Q: What does PET-OMat-S (machine-learned potential) give for Ca3GeP (No. 221)?
A: The volume is 31 Å³/atom.